Computed values

Q: What does hybrid DFT (HSE06) give for an O vacancy in clinoenstatite-type magnesium metagermanate (Wyckoff site 8f, x = 0.12, y = 0.26, z = 0.12) (remark: further charges may be stable)?
A: The transition level (0/2+) above Ev is 1.80 eV and the transition level (0/2+) below Ec is 2.79 eV.

Task: estimate the DFT (r2SCAN) result for Al₆C₃N₂ [R3̄m].
Answer: B0 178 GPa

Task: estimate the DFT (r2SCAN) result for BaHg₂Tl₂ [P4₂/mnm].
Answer: worst-axis resistivity scaling figure of merit ρ0 × λ 41.1 ×10⁻¹⁶ Ω m²

Task: estimate the DFT (r2SCAN) result for Sc3BC3 [Cmcm].
Answer: Sc 3d partial density of states at the Fermi level per eV per Sc atom 0.24, B 2p partial density of states at the Fermi level per eV per B atom 0.093 and C 2p partial density of states at the Fermi level per eV per C atom 0.10